Computed values

HSE06 predicts that the (001) Mg3SeS2 surface [Immm, no. 71] (terminated by a half-occupied layer of MgSe, with S beneath, from the bulk band edges) has a surface electron affinity of 2.66 eV.

HSE06 predicts that the (11-20) SrGe7P12 surface [R-3, no. 148] (P-terminated, with P and SrGe beneath, from the bulk band edges) has a surface electron affinity of 3.75 eV.

HSE06 gives the (0001) PtP2O6F2 surface [P-3, no. 147] (F-terminated, with P beneath, from the bulk band edges) a surface electron affinity of 4.61 eV.

HSE06 predicts that the (101) surface of Ca4P2O [I4/mmm] (ending in CaO over Ca, from the bulk band edges) has a surface electron affinity of 0.78 eV.

PBEsol predicts that the (11-20) CsRbHCl surface [R3m, no. 160] (9.1-Å-thick slab) has a surface electron affinity of 0.82 eV.

HSE06 gives the (100) half-Heusler YPdSb surface [F-43m, no. 216] (YSb-terminated, with Pd beneath, from the bulk band edges) a surface electron affinity of 2.96 eV.

r2SCAN gives the (010) surface of RuPS [P21/c] (ending in PS over 2 Ru, from the bulk band edges) a surface electron affinity of 4.68 eV.

HSE06 gives the (100) surface of tetragonal TlS [I4/mcm] (ending in S over 2 Tl, from the bulk band edges) a surface electron affinity of 4.70 eV.